Compound, Space group, System, Theory, Remark, Result
MnMoTeO6, P2_12_12, -, r²SCAN+U+rVV10 and HSE06, -, electronic permittivity 4.33; ionic permittivity 12.8; refractive index 2.08; birefringence 0.235; reflectance below the gap 0.123; electronic polarisability 15.1 Å³ per formula unit
Sc5NiIr4, P4/mmm, -, r²SCAN, -, field gradient Vzz (Ni) 0.41 ×10²¹ V/m²; field gradient's asymmetry (Ni) 0.00; quadrupole coupling size (Ni) 1.62 MHz; highest NQR line (Ni) 0.811 MHz
antifluorite K2PtCl6, Fm-3m, "(331) surface, ending in 2 Cl (out of KCl3) over KCl (out of KCl3) and Pt, from the bulk band edges", HSE06, -, surface electron affinity 5.0 eV
CsIn2NpI6, R3, -, r²SCAN+rVV10, -, magnetisation 0.097 T
PbTi3O7, P21/m, "Li substituting for Pb, 1 in 4", r²SCAN, -, calculated gap between filled and empty levels 0.000 eV
B7N2P2As3, Cm, -, HSE06, -, formation energy -0.1 eV/atom
AgZnIn, F-43m, -, PBEsol, -, lowest optical phonon at the zone centre (negative if imaginary) 111.2 cm⁻¹; electron-phonon coupling constant λ 0.692; electrons' mean free path at 300 K 8.902 nm
P6_3mc AlN(10-10) deposited on P6_3/m Si3N4(11-20), -, -, r²SCAN+rVV10 with HSE06 band edges, -, valence offset (film less substrate) 0.485 eV; conduction offset (film less substrate) 0.339 eV
MoFeNi2, I4/mmm, -, r²SCAN, -, magnetic moment 0.4 μB/atom
ZnIn2Se4, R3m, -, r²SCAN+rVV10 shifted to the HSE06 gap, -, calculated onset above band gap 0.08 eV; onset of direct absorption at 10 per μm 2.14 eV; direct absorption at 589 nm 8.9 per μm; efficiency of an ideal solar cell 0.5 μm thick by direct absorption 20.5 %
Nd2(C3H2O6)3·6H2O, R32, -, r²SCAN+rVV10, -, mean phonon frequency (Nd) 147 cm-1; mean phonon frequency (H) 1668 cm-1; mean phonon frequency (C) 964 cm-1; mean phonon frequency (O) 485 cm-1
Rb2PbPu3O12, P-1, -, r²SCAN+U, -, energy above hull 66 meV/atom; density 7.09 g/cm³
interface between amorphous B0.8Ge0.2O1.6 and Si, -, -, dielectric-dependent PBE0, a learned potential made the glass; this method failed its lab check, calculated insulator gap 9.445 eV
BiCrWO6, P4_2nm, at a temperature of 600 K, r²SCAN+U, -, frequency below which heat is carried (50%) 62 cm-1; frequency below which heat is carried (90%) 445 cm-1
Zr4Pt4SiGe3, Pm, -, LDA, -, density of states within about 0.4 eV of the Fermi level 0.297 states/eV per atom
BaCoOS(010), Cmcm, terminated by S over Ba, r²SCAN, -, filled surface states above valence top 0.21 eV; tensile surface stress averaged over directions 0.9 N/m
Sc3Al, Pm-3m, -, r²SCAN, -, interband ε2 (0.5 eV) 49; interband ε2 (0.75 eV) 38; interband ε2 (1 eV) 30; interband ε2 (1.25 eV) 35; interband ε2 (1.5 eV) 32; interband ε2 (2 eV) 16
HfTiI6, C2/m, -, r²SCAN+U+rVV10, -, hole mass (along a) 4.9 m_e; hole mass (along b) 7.7 m_e
Sb2SSeTe, P21/m, +1% biaxial strain in the (010) plane, HSE06+D3(BJ), -, volume 27 Å³/atom
Ir2VGa, I4/mmm, -, r²SCAN, -, resistivity times mean free path along worst axis 24.5 ×10⁻¹⁶ Ω m²; spin polarisation of current -18 %
Ti2TaMoGeSi, Pm, -, r²SCAN, -, shortest distance from Ta to its first shell of neighbours 2.612 Å; longest distance from Ta to its first shell of neighbours 2.699 Å
AgGa2AsSe2, I-4m2, -, HSE06, -, magnetic moment 0.0 μB/atom
Sr3Sc4O9, R3, -, r²SCANh, -, static dielectric constant 29
KCa2PuO6, R3, -, r²SCAN+U, -, energy above hull 50 meV/atom; density 4.85 g/cm³